{"formula": "Sr2GaSiP", "sg": "P21/m", "case": "C substituting for P", "xc": "r2SCAN+rVV10 with HSE06 band edges", "zero phonon line (hole capture at charge -1) [eV]": 0.28, "relaxation energy (hole capture at charge -1) [eV]": 0.20, "mean phonon energy (hole capture at charge -1) [meV]": 22, "lower bound on the Huang Rhys factor (hole capture at charge -1)": 8.9, "classical barrier to nonradiative capture (hole capture at charge -1) [eV]": 0.01}
{"formula": "Sr5Mo2N7", "sg": "P-1", "case": "C on N's site, site 2i at 0.03 0.55 0.82", "xc": "r2SCAN with HSE06 band edges", "zero phonon line (hole capture at charge -1) [eV]": 1.05, "relaxation energy (hole capture at charge -1) [eV]": 0.43, "mean phonon energy (hole capture at charge -1) [meV]": 72, "lower bound on the Huang Rhys factor (hole capture at charge -1)": 6.1, "classical barrier to nonradiative capture (hole capture at charge -1) [eV]": 0.22, "emission peak if radiative (hole capture at charge -1) [eV]": 0.61}
{"formula": "hexagonal lanthanum(III) oxide", "sg": "P-3m1", "case": "Pd substituting for La", "xc": "r2SCAN with HSE06 band edges", "remark": "further charges may be stable", "zero phonon line (hole capture at charge -3) [eV]": 3.12, "relaxation energy (hole capture at charge -3) [eV]": 1.05, "mean phonon energy (hole capture at charge -3) [meV]": 37, "lower bound on the Huang Rhys factor (hole capture at charge -3)": 28.2, "classical barrier to nonradiative capture (hole capture at charge -3) [eV]": 1.01, "emission peak if radiative (hole capture at charge -3) [eV]": 2.07}
{"formula": "Ba4AgAuO6", "sg": "Cmcm", "case": "interstitial Au", "xc": "r2SCAN with HSE06 band edges", "remark": "further charges may be stable", "zero phonon line (hole capture at charge 0) [eV]": 2.08, "relaxation energy (hole capture at charge 0) [eV]": 1.04, "mean phonon energy (hole capture at charge 0) [meV]": 42, "lower bound on the Huang Rhys factor (hole capture at charge 0)": 25.1, "classical barrier to nonradiative capture (hole capture at charge 0) [eV]": 0.26, "emission peak if radiative (hole capture at charge 0) [eV]": 1.04}
{"formula": "dimagnesium titanate", "sg": "P4122", "case": "Ti monovacancy", "xc": "r2SCAN with HSE06 band edges", "remark": "further charges may be stable", "zero phonon line (electron capture at charge -2) [eV]": 2.63, "relaxation energy (electron capture at charge -2) [eV]": 0.75, "mean phonon energy (electron capture at charge -2) [meV]": 64, "lower bound on the Huang Rhys factor (electron capture at charge -2)": 11.7, "emission peak if radiative (electron capture at charge -2) [eV]": 1.88}
{"formula": "SrCuSbOSe2", "sg": "P21/m", "case": "H interstitial defect", "xc": "r2SCAN with HSE06 band edges", "remark": "further charges may be stable", "zero phonon line (hole capture at charge -1) [eV]": 1.18, "relaxation energy (hole capture at charge -1) [eV]": 0.42, "emission peak if radiative (hole capture at charge -1) [eV]": 0.76, "emission width at 300 K (hole capture at charge -1) [eV]": 0.37}
{"formula": "tungsten dioxydichloride", "sg": "Pmc21", "case": "interstitial W", "xc": "r2SCAN+rVV10 with HSE06 band edges", "zero phonon line (electron capture at charge +4) [eV]": 1.80, "relaxation energy (electron capture at charge +4) [eV]": 0.01, "emission peak if radiative (electron capture at charge +4) [eV]": 1.79, "emission width at 300 K (electron capture at charge +4) [eV]": 0.05}
{"formula": "PdB2O4", "sg": "I-42d", "case": "Pd monovacancy, site 4a at 0 0 0", "xc": "r2SCAN with HSE06 band edges", "remark": "further charges may be stable", "zero phonon line (electron capture at charge -1) [eV]": 1.67, "relaxation energy (electron capture at charge -1) [eV]": 0.32, "mean phonon energy (electron capture at charge -1) [meV]": 113, "lower bound on the Huang Rhys factor (electron capture at charge -1)": 2.8, "classical barrier to nonradiative capture (electron capture at charge -1) [eV]": 1.43, "emission peak if radiative (electron capture at charge -1) [eV]": 1.35}